{"compound": "rubidium iron oxide (Rb8Fe2O7)", "space_group": "P21/c, monoclinic", "system": "(010) face, top layer Rb, then Rb, O, FeO2, Rb, Rb, O, Rb, Rb, FeO2, O, Rb, Rb, Rb, Rb, O, FeO2, Rb and Rb", "method": "r2SCAN+U", "local moment on the iron atoms nearest the surface [μB]": 3.69}
{"compound": "CsAgIrCl6", "space_group": "P312", "method": "r2SCAN", "magnon bandwidth W [meV]": 110}
{"compound": "CaIr6Si4", "space_group": "P-6m2", "method": "r2SCAN", "DOS at the Fermi level (SOC included) [per eV per atom]": 0.31, "atomization energy per atom with SOC [eV atom⁻¹]": 6.15}
{"compound": "Ca5AgAl2 intermetallic", "space_group": "I4/mcm, tetragonal", "method": "r2SCAN", "plasma energy ħω_p [eV]": 2.43, "root-mean-square Fermi velocity [×10⁵ m/s]": 3.06, "product of resistivity and mean free path [×10⁻¹⁶ Ω m²]": 27.5, "plasma frequency along the direction where it is lowest [eV]": 2.30, "Drude plasma energy (maximum over directions) [eV]": 2.67, "ρ × λ (best axis) [×10⁻¹⁶ Ω m²]": 25.1}
{"compound": "Ta2Ir5Co intermetallic", "space_group": "Amm2, orthorhombic", "system": "ε_biax = -0.5% in the (001) plane", "method": "r2SCAN", "longest Co bond length in the first coordination shell [angstrom]": 2.810, "lattice strain Δd/d0 of the (001) planes [%]": 0.338}
{"compound": "AgBSe2", "space_group": "I-42d, tetragonal", "method": "MACE-MPA-0 (machine-learned potential)", "remark": "doubtful: the cell is unstable against strain in DFT", "elastic constant C44 [GPa]": 20.27, "Poisson's ratio from the Hill-averaged bulk and shear moduli": 0.382, "longitudinal sound velocity vl (polycrystalline) [km s⁻¹]": 4.044, "polycrystalline shear wave velocity [km s⁻¹]": 1.765, "Debye temperature ΘD from the average sound velocity [K]": 220.4}
{"compound": "ZnIn5 intermetallic", "space_group": "P-6m2, hexagonal", "method": "r2SCAN", "mean net atomic charge of Zn from Bader analysis [e]": -0.07, "mean net atomic charge of In from Bader analysis [e]": 0.01}
{"compound": "SrMgPt2Si2", "space_group": "P-3m1", "method": "HSE06", "theoretical energy gap [eV]": 0.00}